Computed values

crystal; symmetry; theory; result
CuAg4Mg5; P4/mmm; PET-OMat-S (machine-learned potential); "unit cell volume 179.2 Å³; number of formula units Z 1"
Sn5Ge4Si; R3m; r2SCAN-L; "unit cell volume (hexagonal axes) 868.2 Å³; number of atoms in the cell 30"